Computed values

PdAg6Sn4Si6As12 [I-43m]
functional: DFT (r2SCAN)
magnetic moment: 0.00 μB/formula unit

CoRuPd [R-3m]
functional: DFT (r2SCAN)
net magnetic moment per formula unit: 0.00 μB

Ca4VBi5O13 [Pm]
functional: DFT (r2SCAN)
remark: another spin order may be lower
magnetic moment: 2.00 μB/formula unit

La6Rh3Pd [P21/m]
functional: r2SCAN+rVV10
magnetic moment per formula unit: 0.00 μB

Mn3Fe2Co3 [Pmm2]
functional: DFT (PBEsol)
remark: doubtful
net magnetic moment: 0.00 μB per formula unit

MnGeO4 [Cmmm]
functional: LAK
remark: not the ground state
net magnetic moment per formula unit: 3.00 μB

Y2P [R-3m]
functional: r2SCAN+rVV10
total spin moment: 0.00 μB/formula unit

NiSc2SiO6 [R-3]
functional: DFT (LDA)
remark: another spin order may be lower
magnetic moment per formula unit: 2.0 μB

CuHg2As2O8 [P-1]
functional: DFT (PBEsol)
remark: another spin order may be lower
total spin moment: 1.00 μB per formula unit

GdNi2Hg [Pmma]
functional: DFT (r2SCAN)
total spin moment: 0.00 μB per formula unit

La2IrPt [P-3m1]
functional: DFT (r2SCAN)
total spin moment: 0.00 μB per formula unit

Ba2Mg2Bi3 [C2/m]
functional: r2SCAN+rVV10
total magnetic moment: 0.00 μB/formula unit

Sr2ZrRuO6 [P4/mmm]
functional: DFT (PBE)
remark: not the ground state
total magnetic moment per formula unit: 1.43 μB

Cu2CdSnSe2S2 [C2]
functional: hybrid DFT (HSE06)
total magnetic moment: 0.00 μB/formula unit

BaPd(SeO3)2 [C2/c]
functional: r2SCAN+rVV10
net moment: 0.00 μB/formula unit

SnMo6Se2S6 [R-3]
functional: DFT (r2SCAN)
total magnetic moment: 0.00 μB per formula unit

Cs2Tl5SbF10 [P1]
functional: r2SCAN+rVV10
net magnetic moment: 0.00 μB/formula unit

CuGa3Cr8Se16 [P-4m2]
functional: DFT (r2SCAN)
net moment per formula unit: 25.37 μB

AlCr5S8 [F-43m]
functional: DFT (r2SCAN)
net moment per formula unit: 17.00 μB

cubic Laves phase NbCo2
functional: r2SCANh
magnetic moment: 3.44 μB/formula unit

FeAlTeO6 [P-31c]
functional: r2SCAN+U
net moment per formula unit: 0.00 μB

EuAgSeF [P4/nmm]
functional: r2SCAN+SOC
net magnetic moment per formula unit: 6.96 μB

Mn3CrRu4 [Im-3m]
functional: AM05
remark: another spin order may be lower
magnetic moment: 10.31 μB per formula unit

PbVF6 [R-3m]
functional: GAM
remark: another spin order may be lower
net magnetic moment: 1.00 μB per formula unit